Calculated properties

| compound | space group | functional | states at the Fermi level per eV per atom of its element (Nb 4d) | states at the Fermi level per eV per atom of its element (Ga 4s) | states at the Fermi level per eV per atom of its element (Ga 4p) | states at the Fermi level per eV per atom of its element (C 2p) |
|---|---|---|---|---|---|---|
| Nb10Ga6C | P-31m | r2SCAN meta-GGA | 0.87 | 0.021 | 0.19 | 0.053 |